Computed values

Sc2Ru5GaSi2 [P4/mbm], dilute Sb solute by DFT (r2SCAN) (remark: it replaces Ga) -> ΔH_sol at saturation 0.06 eV, solute relaxation volume 6.4 Å³ per solute atom
hexagonal tungsten mononitride [P-6m2], dilute Ta atom occupying a W lattice site (Ta(W)) by DFT (r2SCAN) -> ΔH_sol at saturation -0.56 eV, solute relaxation volume 1.1 Å³ per solute atom
barium arsenide BaAs3 [C2/m], dilute Al impurity by r²SCAN+rVV10 (remark: it replaces As) -> ΔH_sol at saturation 1.26 eV, solute relaxation volume 4.2 Å³ per solute atom
L12 NiPt3, dilute Sn impurity by DFT (r2SCAN) (remark: it replaces Ni) -> ΔH_sol at saturation 0.50 eV, solute relaxation volume 8.4 Å³ per solute atom
Ta3S2 [Aem2], dilute Au solute by DFT (r2SCAN) (remark: it replaces S) -> ΔH_sol at saturation 1.37 eV, solute relaxation volume 0.3 Å³ per solute atom
LaNi2Al3 [Cmcm], dilute Ca solute by DFT (r2SCAN) (remark: it replaces La) -> ΔH_sol at saturation 0.07 eV, solute relaxation volume -1.5 Å³ per solute atom
titanium tantalum nitride Ti3TaN4 [Pm-3m], dilute Fe impurity by DFT (r2SCAN) (remark: it replaces Ta) -> ΔH_sol at saturation 0.29 eV, solute relaxation volume -2.0 Å³ per solute atom, solute magnetic moment 3.2 μ_B
niobium boride Nb2B3 [Cmcm], dilute Si impurity by DFT (r2SCAN) (remark: it replaces B) -> ΔH_sol at saturation 1.40 eV, solute relaxation volume 7.8 Å³ per solute atom